monoclinic Co6BeSi12 [C2/m]; r²SCAN; net moment per formula unit: 0.00 μB
Sc2HfZr2Pt5 [Cmcm]; r²SCAN; net moment per formula unit: 0.00 μB
cubic Th3In2C [P4_132]; r²SCAN; net moment per formula unit: 0.00 μB
trirutile CuTa2O6; r²SCAN; net moment per formula unit: 0.00 μB
orthorhombic FeIr5 [Cmmm]; optB88-vdW; net moment per formula unit: 0.00 μB
orthorhombic KYCu2O4 [Amm2]; GGA-PBE (remark: doubtful); net moment per formula unit: 0.34 μB
Sc4TaNb3O16 [Pmm2]; r²SCAN; net moment per formula unit: 0.00 μB
orthorhombic HgV2P2O10 [Fdd2]; PBE+U (remark: another spin order may be lower); net moment per formula unit: 2.00 μB
trigonal TaSeS [P-3m1]; r2SCAN+rVV10; net moment per formula unit: 0.76 μB
tetragonal Rh4IrCd2SiB2 [P4/mbm]; r²SCAN; net moment per formula unit: 0.00 μB
tetragonal FeTe [P4/nmm]; BEEF-vdW (remark: in its own antiferromagnetic order); net moment per formula unit: 0.00 μB
rhombohedral HgRhF6 [R-3]; HSE (remark: other calculations of this phase find no net moment); net moment per formula unit: 1.00 μB
trigonal MnS2 [P-3m1]; r2SCAN+rVV10 (remark: other calculations of this phase find no net moment); net moment per formula unit: 3.0 μB
triclinic Zr7W(P2O7)8 [P-1]; PBE0 (remark: the magnetic order is undecided); net moment per formula unit: 2.00 μB
orthorhombic Cd3AsI3 [Cmc2_1]; r2SCAN+rVV10; net moment per formula unit: 0.00 μB
ZnTi2GeS6 [I41/amd]; r2SCAN+rVV10; net moment per formula unit: 0.00 μB